{"formula": "non-crystalline Si2N2O", "case": "hydrogen-for-oxygen substitution (H_{O}), site average at E_F = E_v, μ values from the H2 and O2 molecules", "xc": "r²SCAN", "remark": "the same calculation in HSE06 failed its lab check in oxides; a learned potential made the glass", "defect formation energy (q = +1) [eV]": 4.16, "defect formation energy (q = 0) [eV]": 6.07, "defect formation energy (q = -1) [eV]": 7.75}
{"formula": "amorphous HfSiO4", "case": "Cl on O's site, mean over sites, Fermi level at the valence band's top, against Cl2 molecules and O2 molecules", "xc": "HSE", "remark": "this method failed its lab check; a learned potential made the glass; the carrier often lies away from the defect", "defect formation energy (q = -1) [eV]": 8.23}
{"formula": "amorphous HfO2", "case": "Pb on Hf's site, mean over sites, Fermi level at the valence band's top, against fcc Pb and hcp Hf", "xc": "r²SCAN", "remark": "the same calculation in HSE06 failed its lab check; a learned potential made the glass", "defect formation energy (q = +1) [eV]": 8.57, "defect formation energy (q = 0) [eV]": 8.76, "defect formation energy (q = -1) [eV]": 10.74, "defect formation energy (q = -2) [eV]": 12.15}